Computed values

When Ca2Nb2O7 (P21) is measured, the refractive index is 1.97 (single crystal, least principal value). When Ca2Nb2O7 (phase not stated) is measured, the heat capacity is 218.1 J/(mol K) (298.15 K) and the standard entropy is 212.4 J/(mol K) (298.15 K, low-temperature heat capacity). According to DFT-PBEsol, Ca2Nb2O7 (space group C2/m, #12) has a minimum optical phonon frequency ω_min at the Γ point (imaginary modes negative) of 76.74 1/cm, an average ε∞ of 3.613, a macroscopic Grüneisen parameter at 300 K of 0.368, a heat capacity at 300 K under constant pressure of 211.3 J/(mol K), an entropy at 298.15 K of 227.3 J/(mol K) and a polarization-averaged long-wavelength refractive index of 1.901.
At the DFT-r2SCAN level, Mg3RhIn3Ge2 (space group P-62m, #189) shows a ΔE_hull of 102 meV/atom, an atomisation energy per atom of 3.08 eV/atom, an electronic density of states at the Fermi level N(EF) of 0.30 per eV per atom, a γ_bare of 6.39 mJ/(mol K²) and a D_calc of 6.07 g/cc.
At the PBEsol+DMFT level, Sc2Co3Al (space group P6_3/mmc, #194) shows an electronic specific heat coefficient Cel/T of 17.184 mJ/(mol K²).
At the DFT-r2SCAN level, Mn2NiRh9 (space group P4/mmm) shows a ΔE_hull of 30 meV/atom, an atomisation energy per atom of 5.14 eV/atom, an electronic density of states at the Fermi level N(EF) of 1.08 per eV per atom, a γ_bare of 30.5 mJ/(mol K²) and a D_calc of 11.21 g/cc.
According to DFT-r2SCAN, WMnAs2 (space group Pmn2_1, #31) has a ΔE_hull of 83 meV/atom, an atomisation energy per atom of 4.42 eV/atom, an electronic density of states at the Fermi level N(EF) of 0.27 per eV per atom, a γ_bare of 2.60 mJ/(mol K²), a D_calc of 10.01 g/cc and an E_form (SOC) of -0.169 eV/atom.
According to DFT-r2SCAN, LaMg2Zn4 (space group I4/mmm, #139) has a ΔE_hull of 36 meV/atom, an atomisation energy per atom of 2.14 eV/atom, an electronic density of states at the Fermi level N(EF) of 0.38 per eV per atom, a γ_bare of 6.16 mJ/(mol K²) and a D_calc of 5.50 g/cc.
At the DFT-r2SCAN level, AgIn8Ga2 (space group Immm, #71) shows an atomisation energy per atom of 2.46 eV/atom, an electronic density of states at the Fermi level N(EF) of 0.42 per eV per atom, a γ_bare of 10.8 mJ/(mol K²) and a D_calc of 7.26 g/cc.
At the PBEsol+DMFT level, NiAuSn2 (100) (space group Pmmn, #59) (d_slab = 3.8 Å) shows an electronic specific heat coefficient Cel/T of 6.164 mJ/(mol K²).